Computed values

With DFT-r2SCAN, we obtain for triclinic HfP₄Sr₂Zr in P1̄ an energy measured from that of the P2/m ordering with an unlike-pair fraction of 46% of 183.6 meV/atom.